First-principles data

GGA-PBEsol gives Mg3YScCo2 [C2/m] a cell volume V (28 atoms) of 556.2 Å³.